{"compound": "tetragonal Pd₆PtGa intermetallic", "space_group": "P4/mmm, tetragonal", "method": "r²SCAN", "states at Fermi level with spin-orbit coupling [per eV per atom]": 1.03}
{"compound": "Tl3PuBr2Cl6", "space_group": "C2/m", "method": "r²SCAN+rVV10", "states at Fermi level with spin-orbit coupling [per eV per atom]": 0.58}
{"compound": "tetragonal strontium tantalum niobium oxide (Sr₂TaNb₄O₉)", "space_group": "P4/mmm, tetragonal", "method": "r²SCAN", "states at Fermi level with spin-orbit coupling [per eV per atom]": 0.14}
{"compound": "tetragonal Sr₂Au₃AlSn₄ intermetallic", "space_group": "P4̄m2, tetragonal", "method": "r²SCAN", "states at Fermi level with spin-orbit coupling [per eV per atom]": 0.24}
{"compound": "TiRhPt", "space_group": "P63/mmc", "method": "r²SCAN", "states at Fermi level with spin-orbit coupling [per eV per atom]": 0.63, "cohesive energy with spin-orbit coupling [eV/atom]": 5.87}
{"compound": "tetragonal TaVIr₂ intermetallic", "space_group": "P4/mmm, tetragonal", "method": "r²SCAN", "states at Fermi level with spin-orbit coupling [per eV per atom]": 0.49, "cohesive energy with spin-orbit coupling [eV/atom]": 6.85}
{"compound": "cubic protactinium hydride (Pa₄H₁₅)", "space_group": "I4̄3d, cubic", "method": "r²SCAN", "states at Fermi level with spin-orbit coupling [per eV per atom]": 0.31}
{"compound": "orthorhombic indium telluride (In₅Te)", "space_group": "Cmmm, orthorhombic", "method": "r²SCAN", "states at Fermi level with spin-orbit coupling [per eV per atom]": 0.37}
{"compound": "monoclinic nickel copper antimonide (Ni₄CuSb)", "space_group": "C2/m, monoclinic", "method": "r²SCAN", "states at Fermi level with spin-orbit coupling [per eV per atom]": 0.63}
{"compound": "Ba6RuAu", "space_group": "R-3", "method": "r²SCAN", "states at Fermi level with spin-orbit coupling [per eV per atom]": 0.65}
{"compound": "tetragonal MoNiRhPt intermetallic", "space_group": "I4̄m2, tetragonal", "method": "r²SCAN", "states at Fermi level with spin-orbit coupling [per eV per atom]": 0.73}
{"compound": "orthorhombic TaRh₂ intermetallic", "space_group": "Pnma, orthorhombic", "method": "r²SCAN", "states at Fermi level with spin-orbit coupling [per eV per atom]": 0.41, "cohesive energy with spin-orbit coupling [eV/atom]": 6.63}
{"compound": "tetragonal FePt₂Be intermetallic", "space_group": "P4/mmm, tetragonal", "method": "r²SCAN", "states at Fermi level with spin-orbit coupling [per eV per atom]": 0.34, "cohesive energy with spin-orbit coupling [eV/atom]": 5.23}
{"compound": "tetragonal ReOF₃", "space_group": "P4₂/mnm, tetragonal", "method": "r²SCAN+rVV10", "states at Fermi level with spin-orbit coupling [per eV per atom]": 0.19}
{"compound": "trigonal Hf₂Ni₃CuAl₂ intermetallic", "space_group": "P3m1, trigonal", "method": "r²SCAN", "states at Fermi level with spin-orbit coupling [per eV per atom]": 0.29, "cohesive energy with spin-orbit coupling [eV/atom]": 5.20}
{"compound": "monoclinic sodium gold tin telluride (NaAuSnTe₂)", "space_group": "P2/c, monoclinic", "method": "r²SCAN+rVV10", "states at Fermi level with spin-orbit coupling [per eV per atom]": 0.09}
{"compound": "rhombohedral La₃Pt₈Bi intermetallic", "space_group": "R3m, rhombohedral", "method": "r²SCAN", "states at Fermi level with spin-orbit coupling [per eV per atom]": 0.47}
{"compound": "BaCaIr2N2", "space_group": "P-4m2", "method": "r²SCAN", "states at Fermi level with spin-orbit coupling [per eV per atom]": 0.31}
{"compound": "orthorhombic barium bismuth magnesium sulfide (Ba₂BiMgS₅)", "space_group": "Cmc2₁, orthorhombic", "method": "r²SCAN+rVV10", "states at Fermi level with spin-orbit coupling [per eV per atom]": 0.50}
{"compound": "monoclinic Sr₃Au₂Ga₄ intermetallic", "space_group": "C2/m, monoclinic", "method": "r²SCAN", "states at Fermi level with spin-orbit coupling [per eV per atom]": 0.48}
{"compound": "monoclinic Rh₂Pt₈Sn intermetallic", "space_group": "C2/m, monoclinic", "method": "r²SCAN", "states at Fermi level with spin-orbit coupling [per eV per atom]": 1.12}
{"compound": "tetragonal yttrium gold aluminum germanide (Y₂Au₃Al₄Ge)", "space_group": "P4̄m2, tetragonal", "method": "r²SCAN", "states at Fermi level with spin-orbit coupling [per eV per atom]": 0.36}
{"compound": "Hf5CN4", "space_group": "I4/m", "method": "r²SCAN", "states at Fermi level with spin-orbit coupling [per eV per atom]": 0.28, "cohesive energy with spin-orbit coupling [eV/atom]": 7.45}
{"compound": "YRh2Bi2", "space_group": "Pmmn", "method": "r²SCAN", "states at Fermi level with spin-orbit coupling [per eV per atom]": 0.56}